DFT results

Zn11Rh2 (space group I-43m, No. 217) / r2SCAN meta-GGA / plasma frequency: 4.6 eV / Fermi velocity vF (rms): 0.65 ×10⁶ m/s / Fermi-level density of states g(EF) summed over spin: 0.27 per eV per atom / electron–phonon mass-enhancement parameter λ: 0.41 / transport e-ph coupling strength (λtr): 0.42 / phonon energy at which the cumulative transport electron-phonon coupling reaches half its total: 13 meV